First-principles data

| Formula | Symmetry | Functional | Conduction-band effective mass [m_0] |
|---|---|---|---|
| MgAg2SiTeSe3 | Cm, No. 8 | PBEsol | 0.11 |
| Cs2Ce2HfS6 | C2/m, No. 12 | r2SCAN+rVV10 | 1.10 |
| PbMg4Te2SSe2 | Cm, No. 8 | PBEsol | 0.41 |
| Rb2GeO2Se | C2/m, No. 12 | r2SCAN+rVV10 | 0.41 |